First-principles data

With CHGNet 0.3.0 (machine-learned potential), we obtain for KLaSn2O6 in P4/mmm a volume of the conventional unit cell (Z = 1) of 139.1 Å³. With GGA-PBE, we obtain for SrLaReC2 in Pnma a volume of the conventional unit cell (20 atoms) of 398.2 Å³. With GGA-PBEsol, we obtain for Nb4AsP3 in Pmm2 a volume of the conventional unit cell of 127.6 Å³, a number of formula units Z of 1 and a volume per atom of 15.95 Å³. With LDA, we obtain for CaLaAgS3 in P21/m a volume of the conventional unit cell of 264.7 Å³ and a number of atoms in the cell of 12. With r2SCAN+D4, we obtain for ordered ZnS0.5Se0.5 in I-42d a volume of the conventional unit cell (16 atoms) of 333.6 Å³. Calculations on ordered GeS0.25Se0.25Te0.5 in R3m with GGA-PBEsol yield a volume of the conventional unit cell (hexagonal axes, 24 atoms) of 559.0 Å³. Calculations on TaGeSi in I4mm with MACE-MPA-0 (machine-learned potential) yield a volume of the conventional unit cell (Z = 2) of 92.90 Å³ and a volume per atom of 15.48 Å³. With MACE-MPA-0 (machine-learned potential), we obtain for titanium monotelluride (TiTe) in I4_1md a volume of the conventional unit cell (Z = 4) of 169.5 Å³ and a volume per atom of 21.19 Å³. Calculations on NiTi4Te8 in C2/m with r2SCAN+rVV10 yield a volume of the conventional unit cell (Z = 2) of 636.0 Å³ and a volume per atom of 24.46 Å³. Calculations on Ca2LaY in P4mm with HISS yield a volume of the conventional unit cell (4 atoms) of 164.1 Å³ and a volume per atom of 41.02 Å³. With PET-OMAD-S (machine-learned potential), we obtain for ordered Ga1.5Al0.5O3 in Cm a volume of the conventional unit cell of 206.7 Å³ and a number of atoms in the cell of 20. Calculations on Y2MnS4 in Cmc2_1 with r2SCAN+rVV10 yield a volume of the conventional unit cell of 596.7 Å³ and a number of formula units Z of 4.